| crystal | theory | remark | result |
|---|---|---|---|
| I41/amd YVO4(100) on Fm-3m PbS(111) | r2SCAN+rVV10 with HSE06 band edges | - | VBO (YVO4 − PbS) -4.20 eV |
| PrOI(001) on a CuInSe2(101) substrate | r2SCAN+rVV10 with HSE06 band edges | 4f levels left out | VBO (PrOI − CuInSe2) -1.16 eV; CBO (PrOI − CuInSe2) 2.42 eV |
| NaCl(100) on a cubic HfO2(110) substrate | r2SCAN+rVV10 with HSE06 band edges | - | VBO (NaCl − HfO2) -1.28 eV; CBO (NaCl − HfO2) -0.0314 eV |
| BaAu2O4(100) on a hexagonal MoTe2(0001) substrate | r2SCAN+rVV10 with HSE06 band edges | - | VBO (BaAu2O4 − MoTe2) -1.61 eV; CBO (BaAu2O4 − MoTe2) 0.187 eV |
| ThOTe(001) on a BaZnO2(01-12) substrate | r2SCAN+rVV10 with HSE06 band edges | - | VBO (ThOTe − BaZnO2) 2.65 eV; CBO (ThOTe − BaZnO2) -0.79 eV |
| P4/nmm SnO(001) on C2/c BiVO4(010) | r2SCAN+rVV10 with HSE06 band edges | - | VBO (SnO − BiVO4) 2.42 eV; CBO (SnO − BiVO4) -0.480 eV |
| Ge(100) on a ZnSnAs2(100) substrate, coincidence cell 3 | r2SCAN+rVV10 | this method missed its lab check | VBO (Ge − ZnSnAs2) 0.12 eV; CBO (Ge − ZnSnAs2) 0.21 eV |
| trigonal GeO2(10-11) on a RuSi(100) substrate | r2SCAN+rVV10 with HSE06 band edges | - | VBO (GeO2 − RuSi) -3.43 eV; CBO (GeO2 − RuSi) 1.31 eV |
| Pr2O2S(0001) on a KI(100) substrate | r2SCAN+rVV10 with HSE06 band edges | 4f levels left out | VBO (Pr2O2S − KI) 0.623 eV; CBO (Pr2O2S − KI) -0.212 eV |
| Ca2PI(0001) on a WSe2(0001) substrate | r2SCAN+rVV10 with HSE06 band edges | - | VBO (Ca2PI − WSe2) -0.427 eV; CBO (Ca2PI − WSe2) 0.482 eV |
| I4/mmm Sr4As2O(001) on Ia-3 Mg3P2(110) | r2SCAN+rVV10 with HSE06 band edges | - | VBO (Sr4As2O − Mg3P2) 0.92 eV; CBO (Sr4As2O − Mg3P2) 0.43 eV |
| hexagonal MoS2(0001) on a PbBr2(001) substrate | r2SCAN+rVV10 with HSE06 band edges | - | VBO (MoS2 − PbBr2) 1.31 eV |
| Na3OCl(110) on a GeSe(100) substrate, coincidence cell 2 | r2SCAN+rVV10 with HSE06 band edges | - | VBO (Na3OCl − GeSe) 0.109 eV; CBO (Na3OCl − GeSe) 2.44 eV |
| triclinic HfZrO4(001) [baddeleyite (001)] on a Bi4Ge3O12(100) substrate | r2SCAN+rVV10 with HSE06 band edges | - | VBO (HfZrO4 − Bi4Ge3O12) -0.651 eV |
| AlAs(100) on a LaYO3(100) substrate | r2SCAN+rVV10 with HSE06 band edges | - | VBO (AlAs − LaYO3) 3.00 eV; CBO (AlAs − LaYO3) -1.38 eV |
| GeSe(100) on a Rb2HgO2(110) substrate | r2SCAN+rVV10 with HSE06 band edges | - | VBO (GeSe − Rb2HgO2) 2.51 eV; CBO (GeSe − Rb2HgO2) 0.452 eV |
| PtS(101) on a cubic GaN(110) substrate | r2SCAN+rVV10 with HSE06 band edges | - | VBO (PtS − GaN) 0.87 eV; CBO (PtS − GaN) -0.56 eV |
| RbF(100) on a CsPbCl3(100) substrate | r2SCAN+rVV10 with HSE06 band edges | - | VBO (RbF − CsPbCl3) -4.00 eV; CBO (RbF − CsPbCl3) 2.19 eV |
| F-43m AlSb(110) on R3c Ag3AsS3(11-20) | r2SCAN+rVV10 with HSE06 band edges | - | VBO (AlSb − Ag3AsS3) 0.735 eV; CBO (AlSb − Ag3AsS3) 0.512 eV |
| KNiF3(100) on a Bi2OS2(001) substrate | r2SCAN+rVV10 with HSE06 band edges | - | VBO (KNiF3 − Bi2OS2) -1.76 eV; CBO (KNiF3 − Bi2OS2) 3.55 eV |
| AlInP2(112) [zincblende (110)] on a CaNb2O6(100) substrate | r2SCAN+rVV10 with HSE06 band edges | - | VBO (AlInP2 − CaNb2O6) 2.08 eV; CBO (AlInP2 − CaNb2O6) -1.01 eV |
| Cu2WS4(001) on a TiO2(112) [I4_1/amd] substrate | r2SCAN+rVV10 with HSE06 band edges | - | VBO (Cu2WS4 − TiO2) 1.91 eV; CBO (Cu2WS4 − TiO2) 0.62 eV |
| I-42d CdGeAs2(110) on I-42d AgAlSe2(110) | r2SCAN+rVV10 with HSE06 band edges | not checked against measurements | VBO (CdGeAs2 − AgAlSe2) 1.08 eV; CBO (CdGeAs2 − AgAlSe2) -0.78 eV |
| TiPtSn(110) on a GaSb(110) substrate | r2SCAN+rVV10 with HSE06 band edges | - | VBO (TiPtSn − GaSb) 0.0471 eV; CBO (TiPtSn − GaSb) 0.638 eV |
| RbN3(112) on a Bi2O2Se(103) substrate | r2SCAN+rVV10 with HSE06 band edges | - | VBO (RbN3 − Bi2O2Se) -0.95 eV |
| P-4m2 Ga2AsP(100) [zincblende (110)] on Fm-3m CeO2(110) | r2SCAN+rVV10 with HSE06 band edges | - | VBO (Ga2AsP − CeO2) 2.61 eV; CBO (Ga2AsP − CeO2) 0.89 eV |
| PbSe(110) on a GaP(110) substrate | r2SCAN+rVV10 with HSE06 band edges | - | VBO (PbSe − GaP) 0.268 eV; CBO (PbSe − GaP) -1.63 eV |
| I-42d CdSnAs2(100) on F-43m GaSb(100), fit 2 | r2SCAN+rVV10 with dielectric-dependent hybrid r2SCAN band edges | not checked against measurements | VBO (CdSnAs2 − GaSb) -0.44 eV; CBO (CdSnAs2 − GaSb) -0.83 eV |
| CsAgO(100) on a trigonal La2O3(0001) substrate | r2SCAN+rVV10 with HSE06 band edges | - | VBO (CsAgO − La2O3) 0.787 eV; CBO (CsAgO − La2O3) -1.75 eV |
| BaTe3(101) on a K2Se(111) substrate | r2SCAN+rVV10 with HSE06 band edges | - | VBO (BaTe3 − K2Se) -0.03 eV; CBO (BaTe3 − K2Se) -1.61 eV |
| ScAlN2(010) [wurtzite (10-10)] on a Ba4Ta2O9(10-10) substrate | r2SCAN+rVV10 with HSE06 band edges | - | VBO (ScAlN2 − Ba4Ta2O9) 0.888 eV; CBO (ScAlN2 − Ba4Ta2O9) -0.502 eV |
| NaCl(110) on a Cu2SiSe3(010) substrate | r2SCAN+rVV10 with HSE06 band edges | - | VBO (NaCl − Cu2SiSe3) -4.10 eV; CBO (NaCl − Cu2SiSe3) 1.17 eV |